Simulation summary

## TaNi3 in R-3m
r2SCAN+rVV10 results
energy of formation: -0.30 eV per atom